Task: estimate the DFT (PBEsol) result for BN (F-43m).
Answer: unit-cell volume (8 atoms) 46.83 Å³

Q: What does r2SCAN meta-GGA give for tetragonal Al4MgAgLa (P4/mmm)?
A: The unit cell volume is 148.9 Å³ and the number of atoms in the cell is 7.

Q: What does PBEsol+D3 give for cubic ordered AlAs0.25P0.75 (P-43m)?
A: The conventional cell volume (8 atoms) is 168.4 Å³.

Q: What does rev-vdW-DF2 give for rhombohedral AlLiTe2 (R3m)?
A: The unit-cell volume (hexagonal axes) is 360.5 Å³ and the number of formula units Z is 3.

Task: estimate the DFT (PBEsol) result for tetragonal ZnEuSbF (P4/nmm).
Answer: unit cell volume 162.1 Å³ and number of atoms in the cell 8

Q: What does MACE-MPA-0+D3(BJ) (machine-learned potential) give for YGa2AlN4 (Cmm2)?
A: The volume of the unit cell is 401.4 Å³ and the number of atoms in the cell is 32.

Q: What does DFT-LDA give for tetragonal ZnPtIrZr (I-4m2)?
A: The volume of the unit cell (Z = 2) is 122.8 Å³.

Task: estimate the r2SCAN meta-GGA result for orthorhombic Ti3FeMg2N6 (Imma).
Answer: unit-cell volume 460.8 Å³ and number of formula units Z 4

Q: What does PET-OMAD-S (machine-learned potential) give for tetragonal Sr2SbBr (I41/amd)?
A: The volume of the conventional unit cell is 555.8 Å³ and the number of formula units Z is 4.

Q: What does DFT (PBEsol) give for tetragonal SnCd2GeAs4 (I-4)?
A: The unit cell volume is 422.9 Å³ and the number of formula units Z is 2.

Task: estimate the r2SCAN meta-GGA result for tetragonal TiSrC (P4/nmm).
Answer: unit-cell volume (48 atoms) 1256 Å³ and volume per atom 26.17 Å³

Task: estimate the r²SCANh result for monoclinic TiFeO3 (Cc).
Answer: unit cell volume (20 atoms) 206.2 Å³

Q: What does DFT (PBEsol) give for cubic Au3W (Fm-3m)?
A: The cell volume is 268.5 Å³ and the number of atoms in the cell is 16.

Q: What does r2SCAN meta-GGA give for tetragonal BeLiPO4 (I-4)?
A: The unit-cell volume (14 atoms) is 136.6 Å³.

Q: What does r2SCAN meta-GGA give for TiTa2Mo (Fm-3m)?
A: The volume of the conventional unit cell (16 atoms) is 272.6 Å³.

Q: What does PET-MAD-S 1.6 (machine-learned potential) give for rhombohedral NbTaLi2O6 (R3)?
A: The volume of the unit cell (hexagonal axes, 30 atoms) is 314.9 Å³ and the volume per atom is 10.50 Å³.

Task: estimate the PET-OMAD-S (machine-learned potential) result for In5AlN2Sb4 (Pm).
Answer: unit cell volume 309.4 Å³ and number of atoms in the cell 12

Task: estimate the r²SCAN+rVV10 result for orthorhombic Th2CsSe6 (Immm).
Answer: unit cell volume 561.1 Å³ and number of atoms in the cell 18

Q: What does DFT (PBEsol) give for Na2MgSiS4 (I-42m)?
A: The unit cell volume (16 atoms) is 315.0 Å³.

Q: What does r²SCAN+rVV10 give for rhombohedral In2Ge3S3Te3 (R3m)?
A: The unit cell volume (hexagonal axes) is 827.2 Å³, the number of atoms in the cell is 33 and the volume per atom is 25.07 Å³.

Task: estimate the MACE-MPA-0 (machine-learned potential) result for tetragonal MoGeSi (I4mm).
Answer: cell volume 86.85 Å³ and number of atoms in the cell 6

Q: What does r2SCAN meta-GGA give for PdPt3Cu2Al2 (Fmm2)?
A: The unit cell volume (32 atoms) is 438.6 Å³.

Q: What does r²SCAN+U+rVV10 give for tetragonal Mo2WO6 (P42/mnm)?
A: The volume of the unit cell (Z = 2) is 212.0 Å³ and the volume per atom is 11.78 Å³.

Q: What does DFT (PBE) give for monoclinic Zn3Cu5Gd4 (Pm)?
A: The unit cell volume (Z = 1) is 229.4 Å³.

Q: What does r²SCAN+D4 give for rhombohedral ordered K1.5Li1.5P (R-3m)?
A: The unit cell volume (hexagonal axes) is 633.1 Å³ and the number of atoms in the cell is 24.

Task: estimate the PET-OMat-S (machine-learned potential) result for ZrPdLi (Fmm2).
Answer: conventional cell volume (12 atoms) 207.0 Å³ and volume per atom 17.25 Å³

Task: estimate the r2SCAN meta-GGA result for trigonal Hf3Sc2KB8O2 (P-3m1).
Answer: cell volume (16 atoms) 173.9 Å³ and volume per atom 10.87 Å³

Q: What does r2SCAN meta-GGA give for monoclinic Nb10Ba3O20 (P2/m)?
A: The unit cell volume is 422.7 Å³ and the number of atoms in the cell is 33.

Q: What does HSE06 hybrid DFT give for orthorhombic CuAuSrSi2 (F222)?
A: The cell volume V is 373.5 Å³ and the number of formula units Z is 4.

Task: estimate the DFT (PBEsol) result for hexagonal Mo3KS3 (P63/m).
Answer: cell volume V 291.2 Å³, number of formula units Z 2 and volume per atom 20.80 Å³

Q: What does r2SCAN meta-GGA give for La3YGa4O12 (R3c)?
A: The volume of the unit cell (hexagonal axes, 120 atoms) is 1396 Å³.

Task: estimate the r²SCAN+U result for orthorhombic FeOF (Pmn21).
Answer: volume of the unit cell 66.30 Å³ and number of atoms in the cell 6